chromium disulfide (space group R3m), atomically thin sheet, 1 layer; PBEsol+DMFT; largest lasting moment of a d shell in the paramagnet: 0.058 μB; largest instantaneous moment of a d shell: 1.914 μB